Simulation summary

La2O2Te (lanthanum oxytelluride) (space group P-3m1); r²SCAN; conventional cell volume: 113.2 Å³; number of formula units Z: 1
SrLa3Ga2 (space group Pmc21); r²SCAN; conventional cell volume: 385.7 Å³; number of atoms in the cell: 12
RhSi (rhodium silicide) (space group P21/c); LDA; conventional cell volume (8 atoms): 102.1 Å³
Be2CdHgTe4 (space group I-42m); r²SCAN; conventional cell volume: 456.2 Å³; number of formula units Z: 2
Zn2Ag2Ca (space group I4/mmm); PET-MAD-S 1.6 (machine-learned potential); conventional cell volume (20 atoms): 405.2 Å³
NpSe (neptunium monoselenide) (space group Fm-3m); MACE-MPA-0 (machine-learned potential); conventional cell volume (8 atoms): 194.2 Å³
BeZn2O3 (space group Cmc21); HSE; conventional cell volume (Z = 4): 237.4 Å³
NbAlPtO6 (space group P-421m); r²SCAN; conventional cell volume: 189.2 Å³; number of formula units Z: 2